With r2SCAN+rVV10, we obtain for Bi₂HfCa (space group R3m) a closest Hf–Bi contact distance of 2.97 angstrom and a closest Ca–Bi contact distance of 3.21 angstrom.
With r²SCAN, we obtain for CuPdCaSr (space group Amm2) a closest Pd–Cu contact distance of 2.58 angstrom, a closest Ca–Cu contact distance of 3.02 angstrom and a closest Sr–Pd contact distance of 3.17 angstrom.
Calculations on Pd₅Nb (space group Cmmm) with r²SCAN yield a closest Nb–Pd contact distance of 2.72 angstrom and a Pd–Pd nearest-neighbor distance of 2.72 angstrom.
With r²SCAN, we obtain for Hg₉As₄O₁₆ (space group R3c) a closest As–O contact distance of 1.66 angstrom and a closest Hg–O contact distance of 2.17 angstrom.
With r²SCAN, we obtain for RbC₈ (space group Fddd) a C–C nearest-neighbor distance of 1.43 angstrom and a closest Rb–C contact distance of 3.17 angstrom.
Calculations on Sc4PdAgGa2 (space group R-3m) with r²SCAN yield a closest Sc–Pd contact distance of 2.83 angstrom, a closest Sc–Ga contact distance of 2.87 angstrom and a closest Sc–Ag contact distance of 2.93 angstrom.
With r2SCAN+rVV10, we obtain for stannite SnCdAg₂S₄ a closest Sn–S contact distance of 2.42 angstrom, a closest Ag–S contact distance of 2.53 angstrom and a closest Cd–S contact distance of 2.55 angstrom.
Calculations on VK₂RbSe₄ (space group I4̄2m) with r2SCAN+rVV10 yield a closest V–Se contact distance of 2.29 angstrom, a closest K–Se contact distance of 3.20 angstrom and a closest Rb–Se contact distance of 3.34 angstrom.
Calculations on GaCuIrTa (space group F4̄3m) with r²SCAN yield a closest Ir–Ga contact distance of 2.66 angstrom and a closest Ta–Cu contact distance of 2.66 angstrom.
Calculations on C₁₈H₃₂N₄O₄ (space group P1̄) with r2SCAN+rVV10 yield a closest H–N contact distance of 1.02 angstrom, a closest C–H contact distance of 1.09 angstrom, a closest C–O contact distance of 1.23 angstrom and a closest C–N contact distance of 1.33 angstrom.
Calculations on Zr2TaAg (space group Pmmm) with r²SCAN yield a closest Zr–Ta contact distance of 2.95 angstrom and a closest Zr–Ag contact distance of 3.03 angstrom.
Calculations on Sr3Sn2Si2 (space group Immm) with r²SCAN yield a Si–Si nearest-neighbor distance of 2.39 angstrom, a closest Sn–Si contact distance of 2.68 angstrom and a closest Sr–Si contact distance of 3.35 angstrom.
Calculations on AlHg₂NaF₈ (space group C2/m) with r²SCAN yield a closest Al–F contact distance of 1.80 angstrom, a closest Na–F contact distance of 2.16 angstrom and a closest Hg–F contact distance of 2.21 angstrom.
With r²SCAN, we obtain for Ga₄Ag (space group Cmcm) a Ga–Ga nearest-neighbor distance of 2.53 angstrom and a closest Ag–Ga contact distance of 2.67 angstrom.
Calculations on Rb2Li2CeS4 (space group C2/m) with r2SCAN+rVV10 yield a closest Li–S contact distance of 2.42 angstrom, a closest Ce–S contact distance of 2.72 angstrom and a closest Rb–S contact distance of 3.38 angstrom.
Calculations on beta-V₂O₅ with r2SCAN+rVV10 yield a closest V–O contact distance of 1.56 angstrom.
With r2SCAN+rVV10, we obtain for C₁₆H₈F₄N₂ (space group C2/c) a closest C–H contact distance of 1.08 angstrom, a closest C–F contact distance of 1.34 angstrom, a closest C–N contact distance of 1.34 angstrom and a C–C nearest-neighbor distance of 1.38 angstrom.
With r2SCAN+rVV10, we obtain for CsVH2Br8 (space group P-1) a closest H–Br contact distance of 1.46 angstrom, a closest V–Br contact distance of 2.41 angstrom and a closest Cs–Br contact distance of 3.71 angstrom.
With r²SCAN, we obtain for SrAgIn2Sn (space group I4mm) a closest Ag–Sn contact distance of 2.72 angstrom, a closest Ag–In contact distance of 2.82 angstrom and a closest Sr–Sn contact distance of 3.55 angstrom.
With r2SCAN+rVV10, we obtain for La₂GeTe (space group Pmmn) a closest La–Ge contact distance of 3.03 angstrom and a closest La–Te contact distance of 3.20 angstrom.
Calculations on Ca₇Sr₂Ba₃ (space group P2/m) with r²SCAN yield a Ca–Ca nearest-neighbor distance of 3.77 angstrom, a closest Sr–Ca contact distance of 3.81 angstrom, a closest Ba–Ca contact distance of 3.91 angstrom and a Ba–Ba nearest-neighbor distance of 4.15 angstrom.
With r2SCAN+U, we obtain for UFr₃F₇ (space group Cm) a closest U–F contact distance of 2.20 angstrom and a closest Fr–F contact distance of 2.95 angstrom.
Calculations on USr₃Rb₄O₈ (space group R3̄m) with r²SCAN yield a closest U–O contact distance of 2.12 angstrom, a closest Sr–O contact distance of 2.46 angstrom and a closest Rb–O contact distance of 2.87 angstrom.
Calculations on RhFe₄Zr (space group F4̄3m) with r²SCAN yield a Fe–Fe nearest-neighbor distance of 2.43 angstrom, a closest Fe–Rh contact distance of 2.86 angstrom and a closest Zr–Fe contact distance of 2.86 angstrom.